TaRu3Al2 [P4/mmm] was studied in r2SCAN+SOC, where its cell volume V (Z = 1) equals 84.99 Å³ and its volume per atom equals 14.17 Å³.
Pt3CuAl2 [P3m1] was studied in PBEsol, where its cell volume V equals 86.95 Å³ and its number of formula units Z equals 1.
Within r2SCANh, calcium manganese oxide (CaMn₂O₄) [Fddd] is found to have a cell volume V of 653.5 Å³ and a number of atoms in the cell of 56.
Within PET-OMAD-S (machine-learned potential), gallium aluminum arsenide (GaAl₄As₅) [I4̄m2] is found to have a cell volume V of 457.4 Å³ and a number of formula units Z of 2.
InCsSbTe [P1̄] was studied in r2SCAN+rVV10, where its cell volume V (16 atoms) equals 658.1 Å³ and its volume per atom equals 41.13 Å³.
Within r2SCAN, intermetallic Ba₂Pt₂Zn [I4/mmm] is found to have a cell volume V of 318.8 Å³, a number of atoms in the cell of 10 and a volume per atom of 31.88 Å³.
Within r2SCAN+rVV10, AgMgIn2Te4 [Fmm2] is found to have a cell volume V of 1090 Å³ and a number of atoms in the cell of 32.
Ba₂Pt₄Ge₃Bi [P4̄m2] was studied in r2SCAN, where its cell volume V (10 atoms) equals 222.1 Å³ and its volume per atom equals 22.21 Å³.
vanadium molybdenum germanide (VMoGe₄) [C2/m] was studied in HSE12, where its cell volume V equals 173.3 Å³ and its number of formula units Z equals 2.
Within r2SCAN, barium silicide (Ba₅Si₆) [Cmmm] is found to have a cell volume V of 652.7 Å³ and a number of formula units Z of 2.
Within r2SCAN, VSi₂ (vanadium disilicide) [Fddd] is found to have a cell volume V of 300.2 Å³ and a number of atoms in the cell of 24.
Within PBEsol, yttrium gallium aluminum nitride (Y₃Ga₂Al₃N₈) [Pm] is found to have a cell volume V (Z = 1) of 209.4 Å³.
Within HSE06, tantalum niobium carbide (TaNb₂C) [P6₃/mmc] is found to have a cell volume V (Z = 2) of 121.2 Å³.
HfSi₃O₈ [Immm] was studied in SevenNet-l3i5 (machine-learned potential), where its cell volume V (24 atoms) equals 221.1 Å³.
Si9C [Imm2] was studied in PBEsol, where its cell volume V equals 354.0 Å³ and its number of atoms in the cell equals 20.
intermetallic NbNi₂Sn [Fm3̄m] was studied in PBEsol, where its cell volume V (16 atoms) equals 229.1 Å³.
Within LDA, zirconium niobium carbide (Zr₃Nb₃C₄) [P3m1] is found to have a cell volume V of 138.7 Å³ and a number of formula units Z of 1.
Within PBE, indium gallium aluminum antimonide (InGa₂AlSb₄) [Cm] is found to have a cell volume V (16 atoms) of 505.7 Å³ and a volume per atom of 31.61 Å³.
Mo2SSe3 [P-3m1] was studied in optB88-vdW, where its cell volume V equals 249.8 Å³ and its number of atoms in the cell equals 12.
MgSr₂BaSi₂O₈ [P3̄m1] was studied in r2SCAN, where its cell volume V (14 atoms) equals 183.5 Å³ and its volume per atom equals 13.11 Å³.
intermetallic Hf₄Pt₄Zn₃Cd [P1̄] was studied in r2SCAN, where its cell volume V (12 atoms) equals 208.7 Å³.
Within r2SCAN, erbium silver telluride (ErAgTe₂) [P4̄2₁m] is found to have a cell volume V of 237.0 Å³ and a number of formula units Z of 2.
Within HSE06, ordered Cd₀.₂Zn₀.₈Se [I4̄m2] is found to have a cell volume V of 484.9 Å³, a number of atoms in the cell of 20 and a volume per atom of 24.24 Å³.
Within r2SCAN, intermetallic Be₁₂Ni [I4/mmm] is found to have a cell volume V (Z = 2) of 212.2 Å³.